First-principles data

hexagonal LaCmBr6 in P-6 was studied in MVS, where its net magnetization equals 0.88 Bohr magnetons per atom. monoclinic Ba2CaPuO6 in C2/m was studied in r2SCAN+U, where its net magnetization equals 0.00 Bohr magnetons per atom. Sr2CuNiCoFeN4 in P2 was studied in r2SCAN, where its net magnetization equals 0.10 Bohr magnetons per atom. Within r2SCAN, Ba2PdNiSb2 in P-6m2 (+2.4% biaxial strain in the (0001) plane) is found to have a net magnetization of 0.09 Bohr magnetons per atom. Within r2SCAN, Rh5Pt6Cu in Immm is found to have a net magnetization of 0.40 Bohr magnetons per atom. Within r2SCAN+rVV10, monoclinic C7H7MnN7O in Cc is found to have a net magnetization of 0.00 Bohr magnetons per atom. Within r2SCAN, hexagonal CsTh6Al9Si7As2 in P-6m2 is found to have a net magnetization of 0.00 Bohr magnetons per atom. Within r2SCAN+rVV10, GaNbMoO7 in P-1 is found to have a net magnetization of 0.00 Bohr magnetons per atom. Within r2SCAN+rVV10, PdV4Te8 in R-3m is found to have a net magnetization of 0.11 Bohr magnetons per atom. trigonal MnSnCl6 in P312 (lattice fixed to that of MgSnCl6) was studied in PBEsol+U+SOC, where its net magnetization equals 0.62 Bohr magnetons per atom. orthorhombic CuGeO3 (copper germanate) in Pnma was studied in r2SCANh, where its net magnetization equals 0.00 Bohr magnetons per atom. triclinic Ni8RuPt2 in P-1 was studied in r2SCAN, where its net magnetization equals 0.79 Bohr magnetons per atom.